First-principles data

Fe2 O3 (space group C2, #5) (transition: Curie) was studied in r2SCAN disordered spins, mean field, where its mean-field estimate of the Curie point from a disordered-spin calculation equals 1001 K.